Q: What does r²SCAN+rVV10 with HSE06 band edges give for MgI2 (0001) (P-3m1) covered by LiPd (10-11) (P-6m2) (remark: this method failed a lab check: a barrier's change between two metals on one substrate)?
A: The Schottky barrier height for electrons is 0.44 eV and the Schottky barrier height for holes is 3.69 eV.

Q: What does r2SCAN give for Ta10Ga6C (P-31m)?
A: The incompressibility is 206 GPa.

Q: What does mTASK give for CrTaF6 (I4/mmm)?
A: The largest on-site spin moment is 4.329 Bohr magnetons.

Q: What does r²SCAN shifted to the HSE06 gap give for Tutton salt Cs2Mg(SeO4)2·6H2O?
A: The static refractive index n(0) is 1.55, the optical permittivity ε_opt is 2.39, the refractive index at a wavelength of 589 nm is 1.56, the birefringence Δn at long wavelengths is 0.010, the optical birefringence at 589 nm is 0.010 and the Abbe value is 63.
As measured, it has a size of the birefringence of 0.0058 (monoclinic Tutton's salt, single crystal, at 589 nm).

Q: What does HSE06 give for Sc3Li2Zn (P4/mmm)?
A: The E_form is 0.00 eV/atom.

Task: estimate the SevenNet-l3i5+D3(BJ) (machine-learned potential) result for CClN (Pmmn) (remark: doubtful: it relaxed to a cell whose proportions differ from the given one's by over 8%).
Answer: E_form 0.23 eV/atom

Q: What does r2SCAN give for Ta4Pd3Pt (Fmm2)?
A: The DOS within ~0.2 eV of E_F is 0.910 states/eV per atom.

Q: What does r²SCAN+U give for CsAg2CeBr6 (R3)?
A: The electron density-of-states effective mass is 30 m0, the conduction-band effective DOS at room temperature is 4.2e+21 cm⁻³, the splitting between the lowest CB and the next like-spin CB is 0.00 eV, the energy distance to the bottom of the conduction band of opposite spin is 0.41 eV, the effective hole mass is 2.3 m0 and the hole density-of-states effective mass is 5.4 m0.

Q: What does r2SCAN give for the Mössbauer hyperfine parameters of 189Os in CsRb2OsO4 (I-4m2)?
A: The Os Mössbauer isomer shift with respect to the ¹⁸⁹Ir source is -3.01 mm/s.

Task: estimate the r2SCAN result for MoPt4 (I4/m) (biaxially strained by +1% in the (001) plane).
Answer: volume 15.3 Å^3/atom

Q: What does r²SCAN+rVV10 give for Cs2PbCl2F2 (I4/mmm)?
A: The average QTAIM charge of Cs is 0.87 e, the average QTAIM charge of Pb is 1.47 e, the average QTAIM charge of Cl is -0.78 e and the average QTAIM charge of F is -0.83 e.

Task: estimate the r²SCAN+rVV10 result for C10H9BrO5 (P-1).
Answer: Pugh ratio (K/G) 2.88, longitudinal sound velocity 3.17 km s⁻¹, transverse sound velocity 1.54 km s⁻¹, Debye sound velocity v_D 1.73 km s⁻¹, characteristic Debye temperature Θ 243 K and κ_L,min 0.77 W/(m K)